{"compound": "Cs₄FeO₃", "space_group": "P-1", "method": "r²SCAN+U+rVV10", "EFG V_zz (Fe) [×10²¹ V/m²]": 6.64, "η_Q(Fe)": 0.21}
{"compound": "Dy6FeSb2", "space_group": "P-62m", "method": "r²SCAN+rVV10", "remark": "4f moments left out", "slope of ln(magnetic moment) vs. ln(volume)": 0.74, "modulus of hydrostatic compression [GPa]": 64.8}
{"compound": "CuAuSe3S", "space_group": "P21/m", "method": "r²SCAN", "stiffness matrix element C44 [GPa]": 28.0, "stiffness matrix element C55 [GPa]": 23.8, "stiffness matrix element C66 [GPa]": 27.7, "stiffness matrix element C15 [GPa]": 2.0, "stiffness matrix element C25 [GPa]": 0.3, "stiffness matrix element C35 [GPa]": 17.6}
{"compound": "La₄ScMg", "space_group": "P4/mmm", "method": "r²SCAN", "reflectivity at 450 nm [%]": 66, "reflectivity at 550 nm [%]": 65, "reflectivity at 633 nm [%]": 65, "reflectivity at 650 nm [%]": 65}
{"compound": "Na₂Si₃P₃", "space_group": "C2/m", "method": "r²SCAN shifted to the HSE06 gap", "n at 589 nm along the indicatrix axis 31° from the crystallographic c axis": 2.98, "refractive index for 589 nm light polarised at an angle of 35° to the a-axis": 3.11, "RI at 589 nm (along b)": 3.35}
{"compound": "KAuO", "space_group": "I4/mmm", "method": "r²SCAN", "r.m.s. amplitude of thermal vibration of K along the c-axis at T = 298 K [Å]": 0.126, "u_rms of K perpendicular to c at 298 K [Å]": 0.132, "r.m.s. amplitude of thermal vibration of Au along the c-axis at T = 298 K [Å]": 0.124, "u_rms of Au perpendicular to c at 298 K [Å]": 0.107, "r.m.s. amplitude of thermal vibration of O along the c-axis at T = 298 K [Å]": 0.139, "u_rms of O perpendicular to c at 298 K [Å]": 0.112}
{"compound": "Sn₂(SO₄)₃", "space_group": "P-1", "method": "r²SCAN shifted to the HSE06 gap", "E_onset (direct absorption, α = 1/μm) [eV]": 4.88, "calculated absorption threshold measured from the band-gap energy [eV]": 0.22, "α_dir(589 nm) [per μm]": 0.00, "ideal solar cell efficiency η (thickness L = 0.5 μm, direct absorption) [%]": 0.0}
{"compound": "SrAg₂Ga₂", "space_group": "I4/mmm", "method": "HSE12s", "calculated band-gap energy [eV]": 0.00}